Computed values

* Tb5CuBi3 in P-62m, #189: r2SCAN+rVV10 convex hull distance ΔE_hull 29 meV/atom, DOS(E_F) 0.77 per eV per atom, Sommerfeld parameter γ from the bare DOS at E_F 16.38 mJ/(mol K²), theoretical density 10.42 g cm⁻³, total moment (4f moments not included) 0.00 μB per formula unit, E_form (SOC) -0.792 eV atom⁻¹
* U2PtSi2 in C2/m, #12: r2SCAN convex hull distance ΔE_hull 91 meV/atom, cohesive energy E_c 5.83 eV atom⁻¹, DOS(E_F) 0.82 per eV per atom, Sommerfeld parameter γ from the bare DOS at E_F 9.65 mJ/(mol K²), theoretical density 12.7 g cm⁻³, E_form (SOC) -0.648 eV atom⁻¹
* RbYCu2Sb2 in P-3m1, #164: r2SCAN+rVV10 convex hull distance ΔE_hull 8 meV/atom, cohesive energy E_c 3.82 eV atom⁻¹, DOS(E_F) 0.18 per eV per atom, Sommerfeld parameter γ from the bare DOS at E_F 2.58 mJ/(mol K²), theoretical density 5.76 g cm⁻³, E_form (SOC) -0.650 eV atom⁻¹
* Ba4MgAg in P4/mmm, #123: r2SCAN convex hull distance ΔE_hull 12 meV/atom, cohesive energy E_c 2.22 eV atom⁻¹, DOS(E_F) 0.86 per eV per atom, Sommerfeld parameter γ from the bare DOS at E_F 12.18 mJ/(mol K²), theoretical density 3.98 g cm⁻³
* Sc2Pd6B in Fm-3m, #225: r2SCAN convex hull distance ΔE_hull 0.0 meV/atom, cohesive energy E_c 5.12 eV atom⁻¹, DOS(E_F) 1.01 per eV per atom, Sommerfeld parameter γ from the bare DOS at E_F 21.51 mJ/(mol K²), theoretical density 9.11 g cm⁻³
* Ba2MgCu3As4 in P-4m2: r2SCAN convex hull distance ΔE_hull 30 meV/atom, cohesive energy E_c 3.62 eV atom⁻¹, DOS(E_F) 0.15 per eV per atom, Sommerfeld parameter γ from the bare DOS at E_F 3.6 mJ/(mol K²), theoretical density 6.25 g cm⁻³
* Sr8AgSn2 in C2/m: r2SCAN convex hull distance ΔE_hull 64 meV/atom, cohesive energy E_c 2.56 eV atom⁻¹, DOS(E_F) 0.36 per eV per atom, Sommerfeld parameter γ from the bare DOS at E_F 9.5 mJ/(mol K²), theoretical density 3.91 g cm⁻³, E_form (SOC) -0.401 eV atom⁻¹
* Ca2MgZn3Al4 in P-4m2, #115: r2SCAN convex hull distance ΔE_hull 58 meV/atom, cohesive energy E_c 2.72 eV atom⁻¹, DOS(E_F) 0.37 per eV per atom, Sommerfeld parameter γ from the bare DOS at E_F 8.7 mJ/(mol K²), theoretical density 3.37 g cm⁻³
* Sc2GaSn in P21/m, #11: r2SCAN convex hull distance ΔE_hull 26 meV/atom, cohesive energy E_c 4.22 eV atom⁻¹, DOS(E_F) 0.67 per eV per atom, Sommerfeld parameter γ from the bare DOS at E_F 6.36 mJ/(mol K²), theoretical density 5.30 g cm⁻³, E_form (SOC) -0.683 eV atom⁻¹
* SrAuGa in Imm2, #44: r2SCAN convex hull distance ΔE_hull 0.0 meV/atom, cohesive energy E_c 3.41 eV atom⁻¹, DOS(E_F) 0.49 per eV per atom, Sommerfeld parameter γ from the bare DOS at E_F 3.51 mJ/(mol K²), theoretical density 8.21 g cm⁻³, E_form (SOC) -0.737 eV atom⁻¹
* Cu2PdSiTe4 in I-42m, #121: r2SCAN+rVV10 convex hull distance ΔE_hull 111 meV/atom, cohesive energy E_c 3.54 eV atom⁻¹, DOS(E_F) 0.53 per eV per atom, Sommerfeld parameter γ from the bare DOS at E_F 10.00 mJ/(mol K²), theoretical density 6.22 g cm⁻³, E_form (SOC) -0.093 eV atom⁻¹
* DyPdAs in Pnma, #62: r2SCAN convex hull distance ΔE_hull 0.0 meV/atom, DOS(E_F) 0.015 per eV per atom, Sommerfeld parameter γ from the bare DOS at E_F 0.12 mJ/(mol K²), theoretical density 9.97 g cm⁻³
* Sr2CaLaS4 in P2/m, #10: r2SCAN+rVV10 convex hull distance ΔE_hull 47 meV/atom, cohesive energy E_c 5.26 eV atom⁻¹, DOS(E_F) 0.25 per eV per atom, Sommerfeld parameter γ from the bare DOS at E_F 4.64 mJ/(mol K²), theoretical density 3.93 g cm⁻³
* Ti2RuPt in Cmcm: r2SCAN convex hull distance ΔE_hull 65 meV/atom, cohesive energy E_c 6.19 eV atom⁻¹, DOS(E_F) 0.68 per eV per atom, Sommerfeld parameter γ from the bare DOS at E_F 6.44 mJ/(mol K²), theoretical density 10.78 g cm⁻³, E_form (SOC) -0.857 eV atom⁻¹
* FrNa4Hg3F12 in Im-3: r2SCAN convex hull distance ΔE_hull 23 meV/atom, DOS(E_F) 0.76 per eV per atom, Sommerfeld parameter γ from the bare DOS at E_F 35.8 mJ/(mol K²), theoretical density 6.29 g cm⁻³, E_form (SOC) -2.218 eV atom⁻¹
* Cu4GaSn in Cmcm, #63: r2SCAN convex hull distance ΔE_hull 27 meV/atom, cohesive energy E_c 3.66 eV atom⁻¹, DOS(E_F) 0.29 per eV per atom, Sommerfeld parameter γ from the bare DOS at E_F 4.08 mJ/(mol K²), theoretical density 8.61 g cm⁻³, E_form (SOC) -0.044 eV atom⁻¹
* Y3IrCu3 in C2/m, #12: r2SCAN convex hull distance ΔE_hull 81 meV/atom, cohesive energy E_c 4.84 eV atom⁻¹, DOS(E_F) 0.59 per eV per atom, Sommerfeld parameter γ from the bare DOS at E_F 9.73 mJ/(mol K²), theoretical density 7.59 g cm⁻³, E_form (SOC) -0.380 eV atom⁻¹
* RhInGa2 in Cmcm, #63: r2SCAN convex hull distance ΔE_hull 11 meV/atom, cohesive energy E_c 3.80 eV atom⁻¹, DOS(E_F) 0.29 per eV per atom, Sommerfeld parameter γ from the bare DOS at E_F 2.72 mJ/(mol K²), theoretical density 8.58 g cm⁻³
* Fe2Rh in P4/mmm, #123: r2SCAN convex hull distance ΔE_hull 3 meV/atom, cohesive energy E_c 5.12 eV atom⁻¹, DOS(E_F) 0.31 per eV per atom, Sommerfeld parameter γ from the bare DOS at E_F 2.22 mJ/(mol K²), theoretical density 9.25 g cm⁻³
* SrMg5In6 in Cmmm, #65: r2SCAN convex hull distance ΔE_hull 69 meV/atom, cohesive energy E_c 2.26 eV atom⁻¹, DOS(E_F) 0.42 per eV per atom, Sommerfeld parameter γ from the bare DOS at E_F 11.8 mJ/(mol K²), theoretical density 5.09 g cm⁻³
* Ti5Ni4Zn in P4/mmm: r2SCAN convex hull distance ΔE_hull 60 meV/atom, cohesive energy E_c 4.66 eV atom⁻¹, DOS(E_F) 0.82 per eV per atom, Sommerfeld parameter γ from the bare DOS at E_F 19.3 mJ/(mol K²), theoretical density 6.45 g cm⁻³
* La5Te5S in C2/m, #12: r2SCAN+rVV10 convex hull distance ΔE_hull 60 meV/atom, cohesive energy E_c 5.26 eV atom⁻¹, DOS(E_F) 0.46 per eV per atom, Sommerfeld parameter γ from the bare DOS at E_F 11.8 mJ/(mol K²), theoretical density 5.95 g cm⁻³, E_form (SOC) -1.911 eV atom⁻¹
* NbMn4Al in F-43m, #216: r2SCAN convex hull distance ΔE_hull 86 meV/atom, cohesive energy E_c 3.89 eV atom⁻¹, DOS(E_F) 0.81 per eV per atom, Sommerfeld parameter γ from the bare DOS at E_F 11.46 mJ/(mol K²), theoretical density 6.99 g cm⁻³
* Ir2ZnB in P63/mmc, #194: r2SCAN convex hull distance ΔE_hull 23 meV/atom, cohesive energy E_c 5.77 eV atom⁻¹, DOS(E_F) 0.34 per eV per atom, Sommerfeld parameter γ from the bare DOS at E_F 3.24 mJ/(mol K²), theoretical density 15.6 g cm⁻³, E_form (SOC) -0.270 eV atom⁻¹
* V2CoPd6 in Fmmm, #69: r2SCAN convex hull distance ΔE_hull 23 meV/atom, cohesive energy E_c 4.52 eV atom⁻¹, DOS(E_F) 0.67 per eV per atom, Sommerfeld parameter γ from the bare DOS at E_F 14.22 mJ/(mol K²), theoretical density 10.36 g cm⁻³
* Sc2ZnC in P63/mmc: r2SCAN convex hull distance ΔE_hull 139 meV/atom, cohesive energy E_c 4.73 eV atom⁻¹, DOS(E_F) 0.34 per eV per atom, Sommerfeld parameter γ from the bare DOS at E_F 3.20 mJ/(mol K²), theoretical density 4.09 g cm⁻³
* La6Pd13Cd4 in Im-3m: r2SCAN convex hull distance ΔE_hull 0.0 meV/atom, cohesive energy E_c 4.32 eV atom⁻¹, DOS(E_F) 0.32 per eV per atom, Sommerfeld parameter γ from the bare DOS at E_F 17.5 mJ/(mol K²), theoretical density 9.14 g cm⁻³
* Au2ZrAl in Fm-3m: r2SCAN convex hull distance ΔE_hull 39 meV/atom, cohesive energy E_c 4.61 eV atom⁻¹, DOS(E_F) 0.30 per eV per atom, Sommerfeld parameter γ from the bare DOS at E_F 2.80 mJ/(mol K²), theoretical density 11.78 g cm⁻³, E_form (SOC) -0.604 eV atom⁻¹
* RuIr in Pmmn, #59: r2SCAN convex hull distance ΔE_hull 21 meV/atom, cohesive energy E_c 6.74 eV atom⁻¹, DOS(E_F) 0.84 per eV per atom, Sommerfeld parameter γ from the bare DOS at E_F 3.98 mJ/(mol K²), theoretical density 17.58 g cm⁻³, E_form (SOC) -0.035 eV atom⁻¹
* Sr2Pt2Sb in Immm, #71: r2SCAN+rVV10 convex hull distance ΔE_hull 41 meV/atom, cohesive energy E_c 4.80 eV atom⁻¹, DOS(E_F) 0.18 per eV per atom, Sommerfeld parameter γ from the bare DOS at E_F 2.05 mJ/(mol K²), theoretical density 9.33 g cm⁻³, E_form (SOC) -0.973 eV atom⁻¹
* Sc3BiPO in P21/m, #11: r2SCAN convex hull distance ΔE_hull 95 meV/atom, cohesive energy E_c 5.29 eV atom⁻¹, DOS(E_F) 0.47 per eV per atom, Sommerfeld parameter γ from the bare DOS at E_F 6.60 mJ/(mol K²), theoretical density 5.08 g cm⁻³, E_form (SOC) -1.845 eV atom⁻¹
* Ba4Zn3Ga in Pmm2: r2SCAN convex hull distance ΔE_hull 3 meV/atom, cohesive energy E_c 2.19 eV atom⁻¹, DOS(E_F) 0.65 per eV per atom, Sommerfeld parameter γ from the bare DOS at E_F 12.16 mJ/(mol K²), theoretical density 4.89 g cm⁻³